Calculated properties

Zr4SnGeC2 (P-6m2) | DFT-r2SCAN | mean Bader basin volume (Zr) 13.9 Å³ | mean Bader basin volume (Sn) 28.7 Å³ | mean Bader basin volume (Ge) 24.6 Å³ | mean Bader basin volume (C) 14.9 Å³
intermetallic Ag7Au2In2 (C2/m) | DFT-r2SCAN | states at Fermi level with spin-orbit coupling 0.29 per eV per atom
SmNb2N4 (samarium niobium nitride) (Cmcm), (110) slab | DFT-r2SCAN | surface energy 1.38 J/m2
intermetallic Mg3Zn4Al2 (C2/m) | DFT-r2SCAN | volume 17.3 Å³/atom
Y4Mg3Bi (R-3m) | DFT-r2SCAN | electrons per atom (filled shells, Y 4d) 2.4 | band centre from the Fermi level (filled shells, Y 4d) -1.38 eV | electrons per atom (filled shells, Bi 6s) 1.6 | band centre from the Fermi level (filled shells, Bi 6s) -11.58 eV | electrons per atom (filled shells, Bi 6p) 3.8 | band centre from the Fermi level (filled shells, Bi 6p) -3.29 eV
intermetallic ScPt6Cu (P4/mmm) | DFT-r2SCAN | reflectance (450 nm) 64 % | reflectance (550 nm) 62 % | reflectance (633 nm) 55 % | reflectance (650 nm) 56 %
CaAgZn2 (R-3m) | WC | density of states within about 0.2 eV of the Fermi level 0.465 states/eV per atom | mean Fermi velocity 7.629 10⁵ m/s
In2Al3N5 (indium aluminum nitride) (C2), aluminum-site zinc (site 1 of 2), 1 in 9 | LC-ωPBE | calculated gap between filled and empty levels 5.335 eV | net spin moment of the cell 1 μB | largest spin moment on one atom 0.342 μB
Ca2Pd8As (calcium palladium arsenide) (Amm2) | DFT-r2SCAN | states at the Fermi level per eV per atom of its element (Ca 3d) 0.13 | states at the Fermi level per eV per atom of its element (Pd 4d) 0.47 | states at the Fermi level per eV per atom of its element (As 4s) 0.034 | states at the Fermi level per eV per atom of its element (As 4p) 0.40
CaAg4P2 (Cmmm), +1.6% biaxial strain in the (001) plane, other dimensions held | PET-MAD-S 1.6 (machine-learned potential) | energy relative to the unstrained cell 5.059 meV/atom | mean in-plane stress, positive in tension 2.634 GPa
Ba2BiNbO6 (barium bismuth niobium oxide) (R-3), +2% biaxial strain in the (0001) plane | PET-OMat-S (machine-learned potential) | volume 16.7 Å³/atom
intermetallic YPd5Al2 (I4/mmm), Mn in dilute solid solution | DFT-r2SCAN (remark: it replaces Al; with a chemical potential of -1.57 eV for the replaced atom) | heat of solution from its element -0.37 eV